| Formula | Symmetry | Method | Result |
|---|---|---|---|
| C14 VBe2 | P6_3/mmc, hexagonal | DFT (r2SCAN) | interband ε2 (3 eV) 15; interband ε2 (5 eV) 7.3 |
| Cs3Au2I7 | I4/mmm | r2SCAN+rVV10 | interband ε2 (3 eV) 1.8; interband ε2 (5 eV) 1.8 |
| Sc2HfNbO | P4/mmm, tetragonal | DFT (r2SCAN) | interband ε2 (3 eV) 13; interband ε2 (5 eV) 8.1 |
| Li2AgAl | F-43m | DFT (r2SCAN) | interband ε2 (3 eV) 1.2; interband ε2 (5 eV) 4.4 |
| Ba2Pd6AlB | R-3m, rhombohedral | DFT (r2SCAN) | interband ε2 (0.5 eV) 33; interband ε2 (0.75 eV) 23; interband ε2 (1 eV) 24; interband ε2 (1.25 eV) 24; interband ε2 (1.5 eV) 15; interband ε2 (2 eV) 19 |
| Sc3Hf4Zr | Pmm2, orthorhombic | DFT (r2SCAN) | interband ε2 (0.5 eV) 65; interband ε2 (0.75 eV) 35; interband ε2 (1 eV) 26; interband ε2 (1.25 eV) 20; interband ε2 (1.5 eV) 19; interband ε2 (2 eV) 21 |
| Ca2Pt6P | C2/m, monoclinic | DFT (r2SCAN) | interband ε2 (3 eV) 13; interband ε2 (5 eV) 6.4 |
| Ti3Ni2In3 | P-62m, hexagonal | DFT (r2SCAN) | interband ε2 (0.5 eV) 36; interband ε2 (0.75 eV) 37; interband ε2 (1 eV) 41; interband ε2 (1.25 eV) 41; interband ε2 (1.5 eV) 33; interband ε2 (2 eV) 20 |
| Sn3S4 | R-3m | r2SCAN+rVV10 | interband ε2 (0.5 eV) 49; interband ε2 (0.75 eV) 31; interband ε2 (1 eV) 15; interband ε2 (1.25 eV) 8.3; interband ε2 (1.5 eV) 4.3; interband ε2 (2 eV) 1.7 |
| Heusler ScCu2Ga | Fm-3m, cubic | DFT (r2SCAN) | interband ε2 (3 eV) 11; interband ε2 (5 eV) 10 |
| V2Ru3Pd3 | Pmmm, orthorhombic | DFT (r2SCAN) | interband ε2 (0.5 eV) 75; interband ε2 (0.75 eV) 81; interband ε2 (1 eV) 81; interband ε2 (1.25 eV) 73; interband ε2 (1.5 eV) 63; interband ε2 (2 eV) 51 |
| Pt6In2H | Fm-3m, cubic | DFT (r2SCAN) | interband ε2 (0.5 eV) 23; interband ε2 (0.75 eV) 22; interband ε2 (1 eV) 17; interband ε2 (1.25 eV) 14; interband ε2 (1.5 eV) 48; interband ε2 (2 eV) 51 |
| AgInGaSn | Pmm2, orthorhombic | DFT (r2SCAN) | interband ε2 (3 eV) 6.8; interband ε2 (5 eV) 2.8 |
| SrMg3Au2 | P6/mmm, hexagonal | DFT (r2SCAN) | interband ε2 (3 eV) 3.4; interband ε2 (5 eV) 3.4 |
| Mg2Cu6Al5 | Pm-3 | DFT (r2SCAN) | interband ε2 (3 eV) 16; interband ε2 (5 eV) 5.4 |
| Ba2Pd6SnP | R-3m | DFT (r2SCAN) | interband ε2 (0.5 eV) 34; interband ε2 (0.75 eV) 38; interband ε2 (1 eV) 22; interband ε2 (1.25 eV) 14; interband ε2 (1.5 eV) 15; interband ε2 (2 eV) 16 |
| CrRhIr | I4mm, tetragonal | DFT (r2SCAN) | interband ε2 (0.5 eV) 125; interband ε2 (0.75 eV) 86; interband ε2 (1 eV) 70; interband ε2 (1.25 eV) 61; interband ε2 (1.5 eV) 50; interband ε2 (2 eV) 37 |
| Pt3Cu2In | Cmmm, orthorhombic | DFT (r2SCAN) | interband ε2 (0.5 eV) 31; interband ε2 (0.75 eV) 19; interband ε2 (1 eV) 20; interband ε2 (1.25 eV) 19; interband ε2 (1.5 eV) 20; interband ε2 (2 eV) 17 |
| BaNiSb2 | Cmcm, orthorhombic | r2SCAN+rVV10 | interband ε2 (3 eV) 9.5; interband ε2 (5 eV) 7.5 |
| Ba2Au3Bi | Fmmm, orthorhombic | DFT (r2SCAN) | interband ε2 (3 eV) 8.3; interband ε2 (5 eV) 5.7 |
| ScRuAuZn | Pmmm, orthorhombic | DFT (r2SCAN) | interband ε2 (3 eV) 19; interband ε2 (5 eV) 6.1 |
| Sc2RuZn2 | I4/mmm, tetragonal | DFT (r2SCAN) | interband ε2 (0.5 eV) 9.1; interband ε2 (0.75 eV) 38; interband ε2 (1 eV) 30; interband ε2 (1.25 eV) 28; interband ε2 (1.5 eV) 32; interband ε2 (2 eV) 28 |
| ErZnIn | P63/mmc | DFT (r2SCAN) | interband ε2 (3 eV) 14; interband ε2 (5 eV) 7.6 |
| Ce2Ni7P4 | Pmn2_1, orthorhombic | DFT (r2SCAN) | interband ε2 (3 eV) 12; interband ε2 (5 eV) 7.9 |